Simulation summary

When C12H9Cl5FeN3P3 (P21/m) is calculated with HSE06 hybrid DFT, the computed min. direct gap is 3.69 eV and the computed fundamental gap including spin–orbit effects is 3.67 eV. We ran HSE06 hybrid DFT on FeU2Se5 (C2/c) and found that its computed min. direct gap is 1.23 eV.